Calculated properties

crystal & space group & functional & net magnetization [μ_B/atom] \\
\hline
CdMnSe2 & #156 & r2SCAN+rVV10 & 0.00 \\
Cr7Te8 & C2/m & r2SCAN & 1.73 \\